Mn₃VSe₆ [R3̄] by GGA-PBEsol => unit cell volume (hexagonal axes, Z = 3) 534.7 Å³
dhcp palladium [P6₃/mmc] by rMS-RPBEl => unit cell volume (4 atoms) 59.28 Å³
ScYBN₃ [C2/m] by PET-MAD-S 1.6 (machine-learned potential) => unit cell volume (24 atoms) 259.3 Å³, volume per atom 10.80 Å³
C₅H₈Se₃ [C2/c] by r2SCAN+rVV10 => unit cell volume (Z = 4) 818.0 Å³
rubidium hexafluorozirconate [Fm3̄m] by GGA-PBEsol => unit cell volume 684.2 Å³, number of atoms in the cell 36
MoPd₆Si₆ [P6/mmm] by GGA-PBEsol => unit cell volume (Z = 1) 188.4 Å³, volume per atom 14.49 Å³
InAu [Cmcm] by r²SCAN => unit cell volume (8 atoms) 168.6 Å³
Al₃GaP₃As [P3m1] by PET-MAD-S 1.6 (machine-learned potential) => unit cell volume 168.6 Å³, number of formula units Z 1, volume per atom 21.07 Å³
Ag₂ZnPd₄ [Immm] by r²SCAN => unit cell volume 214.7 Å³, number of formula units Z 2, volume per atom 15.34 Å³
face-centered cubic copper by LDA => unit cell volume (4 atoms) 43.26 Å³, volume per atom 10.82 Å³
MoCu₂I₆ [R3̄] by r2SCAN+rVV10 => unit cell volume (hexagonal axes) 872.0 Å³, number of atoms in the cell 27
Al₃CuAs₂Se₂ [P4̄m2] by GGA-PBEsol => unit cell volume 177.0 Å³, number of atoms in the cell 8, volume per atom 22.13 Å³